DFT results

* Ti₆O [P3̄1m], +2% uniaxial strain along [11-20]: PBEsol+DMFT γ 14.728 mJ/(mol K²)
* NbAgCu₄ [F4̄3m]: PBEsol+DMFT γ 6.276 mJ/(mol K²)
* BaFe₂P₂ [I4/mmm]: DFT-PBEsol average linear CTE at 300 K 8.726 ppm/K, Grüneisen γ(300 K) 1.185, heat capacity at constant pressure (300 K) 110.40 J/(mol K), entropy S at T = 298.15 K 129.05 J/(mol K)
* CaLa₂S₂F₄ [I4/mmm]: DFT-r2SCAN lattice vibrational entropy at 50 K 15.3 J/(mol K), lattice vibrational entropy at 100 K 65.7 J/(mol K), lattice vibrational entropy at 200 K 170.1 J/(mol K), lattice vibrational entropy at 298 K 247.5 J/(mol K), lattice vibrational entropy at 600 K 396.9 J/(mol K), lattice vibrational entropy at 1000 K 509.4 J/(mol K)